Simulation summary

| Crystal | Space group | Method | Result |
|---|---|---|---|
| rhombohedral Al2B3Sb5 | R3m | DFT (PBEsol) | conventional cell volume (hexagonal axes, 30 atoms) 662.8 Å³ |
| Ba2SH2 | P-3m1 | DFT-LDA | conventional cell volume 121.4 Å³; number of formula units Z 1; volume per atom 24.27 Å³ |